Computed values

formula  symmetry  system  method  remark  result  experimental value
HfZrS4  -  sheet  PBEsol  -  ionization potential (IP) 6.3 eV  -
CsNaLa$_{2}$O$_{4}$  Pmc2$_{1}$, #26  -  r2SCAN+rVV10  -  formation energy -2.8 eV atom⁻¹  -
Cd$_{3}$MgZn$_{2}$S$_{4}$Se$_{2}$  P3m1, #156  -  SevenNet-0 (machine-learned potential)  -  G$_{H}$ 16.59 GPa; E$_{VRH}$ 45.04 GPa; elastic constant C$_{11}$ 75.76 GPa; elastic constant C$_{12}$ 43.15 GPa; elastic constant C$_{13}$ 36.08 GPa; elastic constant C$_{33}$ 91.92 GPa  -
NaRuCl6  R-3m  -  r2SCAN with spin-orbit coupling, self-consistent  -  magnetic anisotropy constant K (r²SCAN, self-consistent) 0.15 MJ/m³; self-consistent r2SCAN magnetic anisotropy energy per magnetic atom 0.209 meV  -
ScMgRh$_{2}$  Fm-3m, #225  -  r²SCAN  -  volume 16 Å^3/atom  -
ZrCl3  C2/m  -  r2SCAN+rVV10  -  density ρ 3.22 g cm⁻³; E$_{hull}$ (compound itself excluded from the hull) 3 meV atom⁻¹; atomization energy per atom 4.59 eV atom⁻¹  ZrCl3 (phase not stated): density = 3.05 g/cm³
RbAuPo  P6$_{3}$/mmc, #194  -  LDA  -  formation energy -0.5 eV atom⁻¹  -
PdTeI  P4$_{2}$/mmc, #131  -  r2SCAN+rVV10, for the best-conducting or the mean polarisation  -  lowest plasmon energy for the most conductive or the average polarisation 3.64 eV  -
Pb(NO3)F  Amm2  -  QSGW with the vertex  -  vertex-corrected QSGW band gap 6.22 eV; smallest direct gap in vertex-corrected quasiparticle self-consistent GW 6.48 eV  -
ordered W$_{0.5}$Mo$_{0.5}$Te$_{2}$  Cm, #8  two-dimensional structure, 1 layer thick  PBE+D3(BJ)  -  cleaving energy 0.6 J/m2  -
Al (aluminum)  -  biaxially strained by +1% in the (110) plane  r²SCAN  doubtful: the k-mesh, or the interpolation on it, may be too coarse  E$_{strain}$ 1.776 meV atom⁻¹; direction-averaged in-plane stress σ$_{ip}$ (positive for tension) 1.966 GPa  -
MoReS4  Cm  sheet, 1 layer  LDA  -  cleaving energy 0.4 J/m2  -
RuO2  P42/mnm  +1% uniaxial strain along [110], other dimensions held  PET-OMat-S (machine-learned potential)  -  E$_{strain}$ 1.478 meV atom⁻¹; stress along the uniaxial loading direction (positive for tension) 4.460 GPa  -
Tl$_{2}$PbTe$_{2}$  R-3m, #166  -  r2SCAN+rVV10  -  density ρ 8.40 g cm⁻³; E$_{hull}$ (compound itself excluded from the hull) 25 meV atom⁻¹; atomization energy per atom 2.95 eV atom⁻¹  -
VMoMn  I4mm  -  r²SCAN  -  density ρ 7.87 g cm⁻³; atomization energy per atom 4.54 eV atom⁻¹; N(E$_{F}$) 0.438 per eV per atom  -
HfTa2Mo3C6  Pm  -  PBE  -  mean density of states in a window of roughly ±0.4 eV centred on E$_{F}$ 0.410 states/eV per atom  -